Computed values

At the r2SCAN meta-GGA level, cubic intermetallic SrPt4Tl (F-43m, #216) shows an E_above_hull of 0.0 meV atom⁻¹, a cohesive energy of 5.07 eV/atom, a density of states at the Fermi level of 0.29 per eV per atom, a band-structure Sommerfeld coefficient γ_band of 4.08 mJ/(mol K²), a D_calc of 15.43 g/cm^3 and a formation enthalpy with spin-orbit coupling of -0.586 eV/atom. According to r2SCAN+rVV10, rhombohedral Fr8AmO6 (francium americium oxide) (R-3, #148) has an E_above_hull of 40 meV atom⁻¹, a density of states at the Fermi level of 0.09 per eV per atom, a band-structure Sommerfeld coefficient γ_band of 3.3 mJ/(mol K²) and a D_calc of 7.89 g/cm^3.